DFT results

Q: What does DFT-r2SCAN give for BaBi2Al4O12 (I4/m) (at 600 K)?
A: The frequency at 50% cumulative lattice thermal conductivity for 100 nm grains is 59 1/cm and the frequency at 90% cumulative lattice thermal conductivity for 100 nm grains is 307 1/cm.

Task: estimate the r2SCAN+rVV10 result for Ca$_{2}$Ga$_{2}$Se$_{2}$S$_{3}$ (P$\bar{3}$m1, #164) (at a temperature of 600 K).
Answer: frequency at 50% cumulative lattice thermal conductivity for 100 nm grains 71 1/cm and frequency at 90% cumulative lattice thermal conductivity for 100 nm grains 135 1/cm

Q: What does r2SCAN+rVV10 give for BaCaTe$_{2}$ (R$\bar{3}$m, #166) (at a temperature of 600 K)?
A: The frequency at 50% cumulative lattice thermal conductivity for 100 nm grains is 52 1/cm and the frequency at 90% cumulative lattice thermal conductivity for 100 nm grains is 92 1/cm.

Task: estimate the DFT-r2SCAN result for barium indate (Ba$_{2}$In$_{2}$O$_{5}$) (C2/m, #12) (at a temperature of 300 K).
Answer: frequency at 50% cumulative lattice thermal conductivity for 100 nm grains 61 1/cm and frequency at 90% cumulative lattice thermal conductivity for 100 nm grains 279 1/cm

Task: estimate the DFT-r2SCAN result for calcite-type magnesium carbonate (at a temperature of 300 K).
Answer: frequency at 50% cumulative lattice thermal conductivity for 100 nm grains 176 1/cm and frequency at 90% cumulative lattice thermal conductivity for 100 nm grains 284 1/cm

Q: What does DFT-r2SCAN give for LuSF (R-3m) (at 600 K)?
A: The frequency at 50% cumulative lattice thermal conductivity for 100 nm grains is 63 1/cm and the frequency at 90% cumulative lattice thermal conductivity for 100 nm grains is 135 1/cm.

Q: What does r2SCAN+U give for Ba$_{2}$CrWO$_{6}$ (I4/mmm, #139) (at a temperature of 300 K)?
A: The frequency at 50% cumulative lattice thermal conductivity for 100 nm grains is 97 1/cm and the frequency at 90% cumulative lattice thermal conductivity for 100 nm grains is 335 1/cm.

Q: What does DFT-r2SCAN give for LuMoO4Cl (P-1) (at 300 K)?
A: The frequency at 50% cumulative lattice thermal conductivity for 100 nm grains is 54 1/cm and the frequency at 90% cumulative lattice thermal conductivity for 100 nm grains is 216 1/cm.